Calculations on 2H-SiC in P63mc (+2.4% biaxial strain in the (11-20) plane) with r2SCAN yield a lattice strain Δd/d0 of the (11-20) planes of -0.585 %. Calculations on Al3NiPt2 in R3m, #160 (under biaxial strain of +0.5% in the (11-20) plane) with r2SCAN yield a lattice strain Δd/d0 of the (11-20) planes of -0.812 %.